Calculated properties

r²SCAN+rVV10 predicts that BaCuBiAs (P4/nmm) has a 5p orbital population per Ba atom (occupied states) of 6.0, a band center ε_5p − E_F of occupied Ba states of -13.44 eV, a 3d orbital population per Cu atom (occupied states) of 9.7, a band center ε_3d − E_F of occupied Cu states of -2.91 eV, a 6s orbital population per Bi atom (occupied states) of 1.8 and a band center ε_6s − E_F of occupied Bi states of -10.62 eV.

r²SCAN+rVV10 gives EuTc2O8 (P-3m1) a 5d orbital population per Eu atom (occupied states) of 0.8, a band center ε_5d − E_F of occupied Eu states of -5.90 eV, a 4f orbital population per Eu atom (occupied states) of 6.5, a band center ε_4f − E_F of occupied Eu states of -0.27 eV, a 4d orbital population per Tc atom (occupied states) of 4.2 and a band center ε_4d − E_F of occupied Tc states of -7.35 eV.

r²SCAN+rVV10 gives C16H14O4S (P-1) a 2p orbital population per C atom (occupied states) of 2.7, a centroid of the occupied C 2p PDOS (E_VBM = 0) of -4.61 eV, a 1s orbital population per H atom (occupied states) of 0.7, a centroid of the occupied H 1s PDOS (E_VBM = 0) of -5.33 eV, a 2p orbital population per O atom (occupied states) of 4.6 and a centroid of the occupied O 2p PDOS (E_VBM = 0) of -3.91 eV.

r²SCAN+rVV10 predicts that C10H3Br2Cl2IN2 (P1) has a 5p orbital population per I atom (occupied states) of 4.8, a centroid of the occupied I 5p PDOS (E_VBM = 0) of -1.40 eV, a 4p orbital population per Br atom (occupied states) of 5.0, a centroid of the occupied Br 4p PDOS (E_VBM = 0) of -2.41 eV, a 3p orbital population per Cl atom (occupied states) of 5.0 and a centroid of the occupied Cl 3p PDOS (E_VBM = 0) of -3.02 eV.

DFT-r2SCAN predicts that Ti2Rh2In (P4/mbm) has a 3d orbital population per Ti atom (occupied states) of 2.8, a band center ε_3d − E_F of occupied Ti states of -2.13 eV, a 4d orbital population per Rh atom (occupied states) of 8.3, a band center ε_4d − E_F of occupied Rh states of -2.98 eV, a 5s orbital population per In atom (occupied states) of 1.1 and a band center ε_5s − E_F of occupied In states of -6.27 eV.

r²SCAN+rVV10 gives Ba3La2UAs6 (C2/m) a 5p orbital population per Ba atom (occupied states) of 6.0, a centroid of the occupied Ba 5p PDOS (E_VBM = 0) of -12.80 eV, a 5d orbital population per La atom (occupied states) of 1.9, a 4f orbital population per La atom (occupied states) of 0.2, a centroid of the occupied La 4f PDOS (E_VBM = 0) of -0.76 eV and a 6d orbital population per U atom (occupied states) of 2.9.

DFT-r2SCAN gives Rb3KCu2F9 (P-3m1) a 4p orbital population per Rb atom (occupied states) of 6.0, a centroid of the occupied Rb 4p PDOS (E_VBM = 0) of -8.90 eV, a 3p orbital population per K atom (occupied states) of 6.0, a centroid of the occupied K 3p PDOS (E_VBM = 0) of -11.24 eV, a 3d orbital population per Cu atom (occupied states) of 8.9 and a centroid of the occupied Cu 3d PDOS (E_VBM = 0) of -3.35 eV.

DFT-r2SCAN predicts that Be2B24C (C222) has a 2p orbital population per B atom (occupied states) of 2.4, a centroid of the occupied B 2p PDOS (E_VBM = 0) of -4.81 eV, a 2p orbital population per C atom (occupied states) of 3.4 and a centroid of the occupied C 2p PDOS (E_VBM = 0) of -4.12 eV.

DFT-r2SCAN predicts that Th2CoNi (P21/m) has a 3d orbital population per Ni atom (occupied states) of 8.8 and a band center ε_3d − E_F of occupied Ni states of -2.37 eV.

DFT-r2SCAN gives RbNa2HgF8 (P-1) a 4p orbital population per Rb atom (occupied states) of 6.0, a centroid of the occupied Rb 4p PDOS (E_VBM = 0) of -6.95 eV, a 5d orbital population per Hg atom (occupied states) of 9.2, a centroid of the occupied Hg 5d PDOS (E_VBM = 0) of -5.37 eV, a 2p orbital population per F atom (occupied states) of 5.6 and a centroid of the occupied F 2p PDOS (E_VBM = 0) of -1.64 eV.

DFT-r2SCAN gives Rh5Zn2Al (I4/mmm) a 4d orbital population per Rh atom (occupied states) of 8.4, a band center ε_4d − E_F of occupied Rh states of -2.44 eV, a 3d orbital population per Zn atom (occupied states) of 10, a band center ε_3d − E_F of occupied Zn states of -6.97 eV, a 3p orbital population per Al atom (occupied states) of 2.1 and a band center ε_3p − E_F of occupied Al states of -3.79 eV.

r²SCAN+rVV10 gives C14S4F8 (P2_1/c) a 2p orbital population per C atom (occupied states) of 2.3, a centroid of the occupied C 2p PDOS (E_VBM = 0) of -6.36 eV, a 3p orbital population per S atom (occupied states) of 3.8, a centroid of the occupied S 3p PDOS (E_VBM = 0) of -3.82 eV, a 2p orbital population per F atom (occupied states) of 5.1 and a centroid of the occupied F 2p PDOS (E_VBM = 0) of -7.15 eV.

DFT-r2SCAN gives Rb3Pm2ErO6 (C2/m) a 2p orbital population per O atom (occupied states) of 5.0 and a centroid of the occupied O 2p PDOS (E_VBM = 0) of -0.97 eV.

DFT-r2SCAN gives TaNi3 (P2_1/m) a 5d orbital population per Ta atom (occupied states) of 4.1, a band center ε_5d − E_F of occupied Ta states of -3.44 eV, a 3d orbital population per Ni atom (occupied states) of 8.8 and a band center ε_3d − E_F of occupied Ni states of -2.33 eV.

r²SCAN+rVV10 predicts that C6H8N3O9PPb (P-1) has a 3p orbital population per P atom (occupied states) of 1.3, a centroid of the occupied P 3p PDOS (E_VBM = 0) of -5.11 eV, a 2p orbital population per O atom (occupied states) of 4.6, a centroid of the occupied O 2p PDOS (E_VBM = 0) of -2.95 eV, a 2p orbital population per N atom (occupied states) of 2.4 and a centroid of the occupied N 2p PDOS (E_VBM = 0) of -7.05 eV.

DFT-r2SCAN predicts that ordered Li3Mg0.2Cd0.8 (P4/mmm) has a 4d orbital population per Cd atom (occupied states) of 10 and a band center ε_4d − E_F of occupied Cd states of -8.97 eV.

DFT-r2SCAN gives Rb2Zn3AcF12 (R-3m) a 5f orbital population per Ac atom (occupied states) of 0.4, a band center ε_5f − E_F of occupied Ac states of -2.64 eV, a 2p orbital population per F atom (occupied states) of 5.7 and a band center ε_2p − E_F of occupied F states of -2.32 eV.

DFT-r2SCAN gives NdMoBO6 (P2_1/c) a 2p orbital population per O atom (occupied states) of 4.8 and a centroid of the occupied O 2p PDOS (E_VBM = 0) of -2.20 eV.

DFT-r2SCAN predicts that LaCu7O12 (Im-3) has a 2p orbital population per O atom (occupied states) of 4.9 and a centroid of the occupied O 2p PDOS (E_VBM = 0) of -3.18 eV.

DFT-r2SCAN predicts that ordered Ti2In0.5Ga0.5C (P-6m2) has a 3d orbital population per Ti atom (occupied states) of 2.8, a band center ε_3d − E_F of occupied Ti states of -2.24 eV, a 5s orbital population per In atom (occupied states) of 1.2, a band center ε_5s − E_F of occupied In states of -5.48 eV, a 5p orbital population per In atom (occupied states) of 2.4 and a band center ε_5p − E_F of occupied In states of -2.89 eV.

DFT-r2SCAN predicts that Pd14InGa (P4/mmm) has a 4d orbital population per Pd atom (occupied states) of 9.3, a band center ε_4d − E_F of occupied Pd states of -2.53 eV, a 5s orbital population per In atom (occupied states) of 1.1, a band center ε_5s − E_F of occupied In states of -6.44 eV, a 5p orbital population per In atom (occupied states) of 1.9 and a band center ε_5p − E_F of occupied In states of -3.84 eV.

DFT-r2SCAN predicts that Sc6As2PS3 (C2/m) has a 3d orbital population per Sc atom (occupied states) of 1.9, a band center ε_3d − E_F of occupied Sc states of -3.47 eV, a 4s orbital population per As atom (occupied states) of 1.6, a band center ε_4s − E_F of occupied As states of -11.63 eV, a 4p orbital population per As atom (occupied states) of 4.1 and a band center ε_4p − E_F of occupied As states of -3.42 eV.

r²SCAN+U+rVV10 predicts that Na4FeI6F (F-43m) has a 3d orbital population per Fe atom (occupied states) of 6.1, a centroid of the occupied Fe 3d PDOS (E_VBM = 0) of -5.86 eV, a 5p orbital population per I atom (occupied states) of 5.6, a centroid of the occupied I 5p PDOS (E_VBM = 0) of -1.29 eV, a 2p orbital population per F atom (occupied states) of 5.8 and a centroid of the occupied F 2p PDOS (E_VBM = 0) of -3.79 eV.

r²SCAN+rVV10 predicts that Pt3GaO8 (R-3m) has a 2p orbital population per O atom (occupied states) of 4.8 and a band center ε_2p − E_F of occupied O states of -3.69 eV.